First-principles data

r²SCAN+rVV10 run on CsTl2TeSe (P21/m) finished: V_zz(Cs) = 2.68 ×10²¹ V/m², asymmetry parameter of the electric field gradient at Cs = 0.54, absolute value of eQV_zz/h at the cesium nucleus = 0.222 MHz, highest zero-field quadrupole resonance frequency of the Cs nuclei = 0.046 MHz, V_zz(Te) = 39.1 ×10²¹ V/m², asymmetry parameter of the electric field gradient at Te = 0.57